RbMnZrF7 (Cmcm)
functional: r2SCAN+U
E above hull: 0.0 meV/atom
calculated density: 3.99 g/cm3

LiTlCuF6 (P-31c)
functional: DFT-r2SCAN
E above hull: 22 meV/atom
cohesive energy: 3.63 eV atom⁻¹
calculated density: 5.96 g/cm3
ΔHf (incl. SOC): -2.193 eV atom⁻¹

Ag2F2O6Se2Zr (Cmce)
functional: DFT-r2SCAN
E above hull: 0.0 meV/atom
cohesive energy: 4.38 eV atom⁻¹
calculated density: 5.43 g/cm3

AuBrF6 (P21)
functional: r2SCAN+rVV10
E above hull: 0.0 meV/atom
cohesive energy: 2.40 eV atom⁻¹
calculated density: 5.35 g/cm3
ΔHf (incl. SOC): -1.085 eV atom⁻¹

CdF8Tl6 (R-3)
functional: DFT-r2SCAN
E above hull: 33 meV/atom
cohesive energy: 3.35 eV atom⁻¹
calculated density: 7.76 g/cm3
ΔHf (incl. SOC): -1.906 eV atom⁻¹

AgAs2Ga3Se2 (P-4m2)
functional: DFT-r2SCAN
E above hull: 16 meV/atom
cohesive energy: 3.25 eV atom⁻¹
calculated density: 5.44 g/cm3

AlBe2LiSe4 (I-42m)
functional: DFT-r2SCAN
E above hull: 48 meV/atom
cohesive energy: 3.91 eV atom⁻¹
calculated density: 3.86 g/cm3

MnRb2S4Ti (Fddd)
functional: r2SCAN+rVV10
E above hull: 30 meV/atom
cohesive energy: 4.26 eV atom⁻¹
calculated density: 2.95 g/cm3

LiPuS4Sb (Imma)
functional: r2SCAN+rVV10
E above hull: 66 meV/atom
cohesive energy: 4.09 eV atom⁻¹
calculated density: 4.83 g/cm3
ΔHf (incl. SOC): -1.182 eV atom⁻¹

C12H10O12Pb3 (C2/c)
functional: r2SCAN+rVV10
E above hull: 115 meV/atom
cohesive energy: 5.12 eV atom⁻¹
calculated density: 4.22 g/cm3
ΔHf (incl. SOC): -0.784 eV atom⁻¹

Cl5Cs2ORh (Cmcm)
functional: r2SCAN+rVV10
E above hull: 65 meV/atom
cohesive energy: 3.32 eV atom⁻¹
calculated density: 3.80 g/cm3

K6RhF12 (P-1)
functional: DFT-r2SCAN
E above hull: 37 meV/atom
cohesive energy: 3.50 eV atom⁻¹
calculated density: 2.67 g/cm3

GeSe4Zn2 (I-42m)
functional: DFT-r2SCAN
E above hull: 10 meV/atom
cohesive energy: 3.03 eV atom⁻¹
calculated density: 5.02 g/cm3

Br5InNa2Pb (Cmc21)
functional: r2SCAN+rVV10
E above hull: 80 meV/atom
cohesive energy: 2.95 eV atom⁻¹
calculated density: 4.34 g/cm3
ΔHf (incl. SOC): -1.206 eV atom⁻¹

Cl5HgNaRb2 (Cmc21)
functional: r2SCAN+rVV10
E above hull: 50 meV/atom
cohesive energy: 2.88 eV atom⁻¹
calculated density: 3.70 g/cm3
ΔHf (incl. SOC): -1.754 eV atom⁻¹

CrO5Sb (C2/c)
functional: r2SCAN+U
E above hull: 120 meV/atom
calculated density: 4.35 g/cm3
ΔHf (incl. SOC): -1.585 eV atom⁻¹

BiLaO3 (P21/m)
functional: DFT-r2SCAN
E above hull: 79 meV/atom
cohesive energy: 5.41 eV atom⁻¹
calculated density: 7.67 g/cm3
ΔHf (incl. SOC): -2.383 eV atom⁻¹

C2H8Cl3MnN (P21/c)
functional: r2SCAN+rVV10
E above hull: 57 meV/atom
cohesive energy: 3.73 eV atom⁻¹
calculated density: 1.97 g/cm3

CeP2RbS6 (P21/c)
functional: r2SCAN+rVV10
E above hull: 0.0 meV/atom
cohesive energy: 4.24 eV atom⁻¹
calculated density: 3.23 g/cm3

CaCoNpO6 (P-31c)
functional: r2SCAN+U
E above hull: 83 meV/atom
calculated density: 6.20 g/cm3
ΔHf (incl. SOC): -2.537 eV atom⁻¹

F6NiSr (R-3m)
functional: DFT-r2SCAN
E above hull: 0.0 meV/atom
cohesive energy: 4.21 eV atom⁻¹
calculated density: 4.48 g/cm3

Cl6CuNaZr (P-31c)
functional: r2SCAN+rVV10
E above hull: 30 meV/atom
cohesive energy: 3.93 eV atom⁻¹
calculated density: 3.07 g/cm3

Na3Ag3CuF8 (C2/m)
functional: r2SCAN+U
E above hull: 29 meV/atom
calculated density: 4.80 g/cm3

Cl6InNaTl2 (I4/m)
functional: r2SCAN+rVV10
E above hull: 5 meV/atom
cohesive energy: 3.16 eV atom⁻¹
calculated density: 4.72 g/cm3
ΔHf (incl. SOC): -1.488 eV atom⁻¹

CaPbGeBr6 (P-31c)
functional: r2SCAN+rVV10
E above hull: 30 meV/atom
cohesive energy: 3.31 eV atom⁻¹
calculated density: 4.54 g/cm3
ΔHf (incl. SOC): -1.241 eV atom⁻¹

CaSr4Te5 (I4/mmm)
functional: r2SCAN+rVV10
E above hull: 10 meV/atom
cohesive energy: 4.26 eV atom⁻¹
calculated density: 4.73 g/cm3
ΔHf (incl. SOC): -1.999 eV atom⁻¹

BrMg2P (R-3m)
functional: DFT-r2SCAN
E above hull: 81 meV/atom
cohesive energy: 3.11 eV atom⁻¹
calculated density: 3.07 g/cm3

FeGeO4Zn (P4122)
functional: r2SCAN+U
E above hull: 22 meV/atom
calculated density: 5.81 g/cm3

ZnMnF6 (R-3)
functional: r2SCAN+U
E above hull: 0.0 meV/atom
calculated density: 4.16 g/cm3

AcCeCs2S4 (P2/m)
functional: r2SCAN+rVV10
E above hull: 8 meV/atom
cohesive energy: 4.91 eV atom⁻¹
calculated density: 4.78 g/cm3
ΔHf (incl. SOC): -2.152 eV atom⁻¹

CaO12P3V2 (C2)
functional: r2SCAN+U
E above hull: 1 meV/atom
calculated density: 3.12 g/cm3

AuBaCeSSe2 (Cmcm)
functional: r2SCAN+rVV10
E above hull: 7 meV/atom
cohesive energy: 4.95 eV atom⁻¹
calculated density: 6.90 g/cm3
ΔHf (incl. SOC): -1.798 eV atom⁻¹